r2SCAN+U run on Fe1 O8 Pb2 Pu1 (space group #65) finished: magnitude of m_s(Fe) with SOC = 4.02 μB, magnitude of m_s(Pu) with SOC = 2.58 μB
r2SCAN+rVV10 run on Ag1 Gd1 Sr1 Te3 (space group #63) finished: magnitude of m_s(Gd) with SOC = 7.00 μB
r2SCAN+rVV10 run on KCoUTe3 (space group Cmcm) finished: magnitude of m_s(Co) with SOC = 2.02 μB, magnitude of m_s(U) with SOC = 2.13 μB
r2SCAN+U run on Cu1 F6 Te1 (space group #9) finished: magnitude of m_s(Cu) with SOC = 0.77 μB
r2SCAN meta-GGA run on Bi3AmRu4O14 (space group R-3m) finished: magnitude of m_s(Am) with SOC = 5.00 μB, magnitude of m_s(Ru) with SOC = 0.94 μB, total m_s (with SOC) = 5.34 μB per formula unit
r2SCAN+rVV10 run on Cl5 F1 Tl2 U1 (space group #8) finished: magnitude of m_s(U) with SOC = 1.49 μB, total m_s (with SOC) = 1.89 μB per formula unit
r2SCAN meta-GGA run on Ac6ReO12 (space group R-3) finished: magnitude of m_s(Re) with SOC = 0.41 μB, total m_s (with SOC) = 0.88 μB per formula unit
r2SCAN meta-GGA run on Au1 Cu1 In1 Ti1 (space group #216) finished: magnitude of m_s(Ti) with SOC = 0.45 μB
r2SCAN meta-GGA run on Fe1 Ga2 Ir2 Mg1 Ti2 (space group #115) finished: magnitude of m_s(Fe) with SOC = 2.57 μB
r2SCAN meta-GGA run on Ce4US5 (space group I4/m) finished: magnitude of m_s(Ce) with SOC = 0.97 μB, magnitude of m_s(U) with SOC = 2.35 μB
r2SCAN meta-GGA run on Ac2 Ca3 N6 Pu1 (space group #12) finished: magnitude of m_s(Pu) with SOC = 2.17 μB
r2SCAN meta-GGA run on Co1 Pt12 Zn3 (space group #123) finished: magnitude of m_s(Co) with SOC = 2.33 μB